{"compound": "titanium(IV) sulphate (Ti(SO4)2)", "space_group": "No. 146", "method": "DFT-r2SCAN", "average on-site harmonic force constant for titanium [N/m]": 368, "average on-site harmonic force constant for sulfur [N/m]": 1179, "average on-site harmonic force constant for oxygen [N/m]": 368}
{"compound": "AlRhO2", "space_group": "No. 194", "method": "DFT-HSE06", "calculated band gap [eV]": 0.00}
{"compound": "CaAuAs", "space_group": "P63/mmc", "system": "at 300 K", "method": "DFT-r2SCAN", "third-order anharmonic force in classically sampled thermal configurations as a percent of the harmonic force": 25, "percentage contribution of four-phonon processes to the scattering of heat-carrying phonons": 22, "wave-like tunneling share of κ_L in percent": 4}
{"compound": "AgPd2F11", "space_group": "Ibam", "method": "DFT-HSE06", "calculated band gap [eV]": 0.99}
{"compound": "GaVO4", "space_group": "Cmcm", "method": "DFT-r2SCAN", "orientationally averaged effective hole mass (harmonic average) [m_e]": 1.791, "maximum zone-centre vibrational frequency of the computational cell [cm^-1]": 963.0}
{"compound": "GeSe (001) [Pnma]/GdScO3 (100) [Pnma]", "method": "r2SCAN+rVV10", "work of separation W_sep [J m-2]": 0.55, "minimum interfacial distance [Å]": 1.94, "interfacial dipole energy [eV]": 0.89}
{"compound": "Ag2HfTe3", "space_group": "No. 12", "method": "r2SCAN+rVV10", "ΔH_f [eV/atom]": -0.51}
{"compound": "SrAuZn", "space_group": "No. 62", "method": "MGGAC", "density of states within about 0.4 eV of the Fermi energy [states/eV per atom]": 0.563}
{"compound": "ScZrAg4", "space_group": "No. 123", "method": "DFT-r2SCAN", "average Bader volume of Sc [Å^3]": 11.4, "average Bader volume of Zr [Å^3]": 15.4, "average Bader volume of Ag [Å^3]": 21.4}
{"compound": "Gd2OsIrP2O2", "space_group": "No. 115", "method": "DFT-r2SCAN", "free-carrier plasma frequency [eV]": 2.97, "root mean square (RMS) electron velocity on the Fermi surface [×10⁵ m/s]": 6.19, "bulk resistivity × electron mean free path [×10⁻¹⁶ Ω m²]": 34.5, "lowest free-carrier plasma energy [eV]": 0.55, "largest intraband plasma frequency [eV]": 3.62, "ρλ product along the best axis [×10⁻¹⁶ Ω m²]": 23.3}
{"compound": "Ag3Au3In2", "space_group": "Pmmm", "method": "DFT-r2SCAN", "Ag 4d contribution to N(E_F) in states per eV per Ag atom": 0.048, "Au 5d contribution to N(E_F) in states per eV per Au atom": 0.075, "In 5s contribution to N(E_F) in states per eV per In atom": 0.10, "In 5p contribution to N(E_F) in states per eV per In atom": 0.47}
{"compound": "La2HfIr4Si3", "space_group": "No. 115", "method": "DFT-r2SCAN", "CIELAB lightness L*": 70, "CIE a*": 2, "b*": -3, "C*": 3}
{"compound": "Ba3Sb2(PO4)4", "space_group": "C2/c", "method": "DFT-r2SCAN", "P 3p orbital occupancy per atom": 1.1, "P 3p-band center vs. VBM (occupied states) [eV]": -4.96, "O 2p orbital occupancy per atom": 5.1, "O 2p-band center vs. VBM (occupied states) [eV]": -2.84}
{"compound": "CoNiIr2", "space_group": "No. 119", "method": "DFT-r2SCAN", "V_zz at the Co nucleus [×10²¹ V/m²]": 2.05, "Co quadrupolar asymmetry parameter η_Q": 0.28, "modulus of the cobalt nuclear quadrupole coupling e²Qq/h [MHz]": 20.8, "position of the highest-frequency peak in the cobalt NQR spectrum [MHz]": 4.43, "V_zz at the Ni nucleus [×10²¹ V/m²]": 0.33}
{"compound": "ZrMoO5", "space_group": "No. 15", "system": "holes in the valence band", "method": "HSE06 + SOC", "thermoelectric power (TEP) at 300 K with doping of 1e+18 per cubic centimetre [μV K⁻¹]": 688, "thermoelectric power (TEP) at 300 K with doping of 1e+19 per cubic centimetre [μV K⁻¹]": 489, "thermoelectric power (TEP) at 300 K with doping of 1e+20 per cubic centimetre [μV K⁻¹]": 290, "thermoelectric power (TEP) at 300 K with doping of 1e+21 per cubic centimetre [μV K⁻¹]": 81}
{"compound": "La2Ag4Al3Sn", "space_group": "No. 115", "method": "DFT-r2SCAN", "remark": "metallic, and in good metals electrons carry most of the heat", "K/G": 2.53, "longitudinal speed of sound [km/s]": 4.23, "transverse elastic wave velocity v_t [km/s]": 2.15, "Debye sound velocity v_D [km/s]": 2.41, "T_D [K]": 256, "minimum lattice thermal conductivity κ_min [W/m-K]": 0.60}
{"compound": "FeScO3", "space_group": "No. 62", "method": "DFT-HSE06", "calculated smallest direct gap [eV]": 3.58}
{"compound": "RhPb in contact with ZnO (000-1)", "method": "DFT-r2SCAN", "γ_int [J m-2]": 0.95}
{"compound": "Co18Ni8Sn", "space_group": "No. 229", "method": "DFT-r2SCAN", "volumetric mass density [g/cm³]": 8.98, "E_hull (compound itself excluded from the hull) [meV per atom]": 96, "cohesive energy E_c [eV/atom]": 4.59, "density of states at the Fermi energy [per eV per atom]": 0.91}
{"compound": "Cu2ZrTeS2", "space_group": "C2/m", "method": "DFT-r2SCAN", "valence-band separation E_v1 − E_v2 [eV]": 0.23}
{"compound": "(101)-oriented Y2MgTe4 surface", "space_group": "No. 62", "method": "r2SCAN+rVV10", "valence band maximum below the vacuum level [eV]": 4.94}
{"compound": "SrSnP", "space_group": "P4/nmm", "system": "(100) surface, ending in SrSnP over SrSnP", "method": "r2SCAN+rVV10", "scalar surface stress ½ Tr f (positive if tensile) [N/m]": 0.3}
{"compound": "MnIr (110) [P4/mmm] on a CdP2 (100) [Pna21] substrate", "method": "r2SCAN+rVV10 with HSE06 band edges", "remark": "this method failed a lab check: a barrier's change between two metals on one substrate", "n-type SBH [eV]": 1.00, "p-type SBH [eV]": 1.12}
{"compound": "AgFeO2", "space_group": "C2/c", "system": "at 300 K", "method": "r2SCAN+U", "median MFP of heat-carrying phonons [nm]": 11, "median group speed of heat-conducting phonon modes [km/s]": 3.1, "median lifetime of heat-carrying phonons [ps]": 3.5}